{"formula": "LiTe2", "sg": "P-3m1, No. 164", "xc": "r²SCAN", "unit cell volume (3 atoms) [Å³]": 78.24, "volume per atom [Å³]": 26.08}
{"formula": "fcc copper", "xc": "MEAM (force field)", "unit cell volume [Å³]": 47.18, "number of atoms in the cell": 4, "volume per atom [Å³]": 11.79}
{"formula": "TaNb3C4", "sg": "C2/m, No. 12", "xc": "PBEsol", "unit cell volume (16 atoms) [Å³]": 175.9}
{"formula": "Ti2AgAl3", "sg": "P3m1, No. 156", "xc": "HSE06", "volume of the unit cell [Å³]": 100.9, "number of atoms in the cell": 6}
{"formula": "BSe (boron monoselenide)", "sg": "R3m, No. 160", "xc": "HSE06+D3", "unit cell volume (hexagonal axes) [Å³]": 185.4, "number of atoms in the cell": 12, "volume per atom [Å³]": 15.45}
{"formula": "Sc6BiAs2Se3", "sg": "C2/m", "xc": "PBEsol", "unit cell volume [Å³]": 498.6, "number of atoms in the cell": 24}
{"formula": "Cu3FeSe4", "sg": "P-43m, No. 215", "xc": "r²SCAN", "volume of the unit cell (8 atoms) [Å³]": 168.8, "volume per atom [Å³]": 21.10}
{"formula": "TaReTe4", "sg": "Pmmn, No. 59", "xc": "r2SCAN+rVV10", "unit-cell volume [Å³]": 314.7, "number of atoms in the cell": 12}
{"formula": "AlNb2Mo", "sg": "Fm-3m, No. 225", "xc": "PET-OMat-S (machine-learned potential)", "unit cell volume [Å³]": 271.8, "number of atoms in the cell": 16}
{"formula": "Ta3B4", "sg": "Immm, No. 71", "xc": "SOGGA", "volume of the conventional unit cell (14 atoms) [Å³]": 142.3}
{"formula": "W2Pd3Pt3", "sg": "C222, No. 21", "xc": "SOGGA", "volume of the unit cell (16 atoms) [Å³]": 234.0, "volume per atom [Å³]": 14.62}
{"formula": "RuCoPd2Si8", "sg": "R-3m", "xc": "PBE", "cell volume V (hexagonal axes) [Å³]": 542.1, "number of atoms in the cell": 36, "volume per atom [Å³]": 15.06}
{"formula": "CaCr2Al9", "sg": "P6/mmm", "xc": "r²SCAN", "conventional cell volume (Z = 1) [Å³]": 200.3}
{"formula": "AlSb (aluminum antimonide)", "sg": "F-43m, No. 216", "xc": "SCAN", "conventional cell volume (8 atoms) [Å³]": 234.5}
{"formula": "CdSnPbCl6", "sg": "P312, No. 149", "xc": "r²SCAN", "cell volume V [Å³]": 256.9, "number of formula units Z": 1}
{"formula": "BaSn3O4", "sg": "P-62c, No. 190", "xc": "r2SCAN+rVV10", "volume of the conventional unit cell (Z = 2) [Å³]": 304.6}
{"formula": "SbSiTe3", "sg": "R-3, No. 148", "xc": "r2SCAN+rVV10", "unit cell volume (hexagonal axes) [Å³]": 972.3, "number of formula units Z": 6, "volume per atom [Å³]": 32.41}
{"formula": "CaHfPt2Sn", "sg": "I-4m2", "xc": "PET-OMat-S (machine-learned potential)", "conventional cell volume [Å³]": 223.9, "number of formula units Z": 2, "volume per atom [Å³]": 22.39}
{"formula": "In2PSb", "sg": "P-4m2", "xc": "LDA", "unit-cell volume [Å³]": 92.77, "number of atoms in the cell": 4, "volume per atom [Å³]": 23.19}
{"formula": "Sc2HfSe4", "sg": "P2/c, No. 13", "xc": "r2SCAN+rVV10", "unit-cell volume [Å³]": 309.0, "number of atoms in the cell": 14, "volume per atom [Å³]": 22.07}
{"formula": "Pt", "sg": "Fm-3m", "xc": "PBEsol", "volume of the conventional unit cell (4 atoms) [Å³]": 59.94}
{"formula": "Na2LiZr3Rh3Sn3", "sg": "Imm2, No. 44", "xc": "MACE-MPA-0 (machine-learned potential)", "unit cell volume [Å³]": 425.6, "number of formula units Z": 2}
{"formula": "MoGe", "sg": "Pnma, No. 62", "xc": "PET-MAD-S 1.6 (machine-learned potential)", "unit cell volume [Å³]": 128.8, "number of atoms in the cell": 8}
{"formula": "Fe2NiSb2", "sg": "C2/m", "xc": "r²SCAN", "unit cell volume [Å³]": 337.2, "number of formula units Z": 4}